1. AgBi2IrO6 (R3, rhombohedral): r²SCAN reflectivity at 450 nm 18 %, reflectivity at 550 nm 18 %, reflectivity at 633 nm 16 %, reflectivity at 650 nm 15 %
2. VFe4Co (P4/mmm, tetragonal): r²SCAN wavelength of the dip in R(λ) 470 nm, dip reflectivity R_dip 52 %